Computed values

- BiPbLiCl6 (P-31c, no. 163): r2SCAN+rVV10 principal component of the electric field gradient at the lithium site -0.012 ×10²¹ V/m², Li-site field-gradient asymmetry parameter 0.00, absolute value of the nuclear quadrupole coupling constant of lithium 0.011 MHz, max. NQR freq. (Li) 0.006 MHz, principal component of the electric field gradient at the lead site 0.25 ×10²¹ V/m², Pb-site field-gradient asymmetry parameter 0.00
- Pd5FeCr6 (Immm, no. 71): DFT-PBEsol (remark: doubtful) calculated energy band gap 0.00 eV